Computed values

[r²SCAN+rVV10] C9H16O in P31, no. 144: bulk-to-shear modulus ratio = 2.25, longitudinal speed of sound = 3.85 km s⁻¹, transverse wave speed c_T = 2.03 km s⁻¹, mean sound velocity v_m = 2.27 km s⁻¹, Θ_D = 347 K, minimum lattice thermal conductivity = 1.2 W/m·K